| compound | symmetry | method | result |
|---|---|---|---|
| Ti3Fe4Al | P4/mmm, No. 123 | r2SCAN | Ti-3d N(EF) per eV per Ti atom 0.15; Fe-3d N(EF) per eV per Fe atom 0.37; Al-3p N(EF) per eV per Al atom 0.17 |
| Y5GaBi2 | Pbam, No. 55 | r2SCAN+rVV10 | net magnetic moment μ 0.38 μB/atom |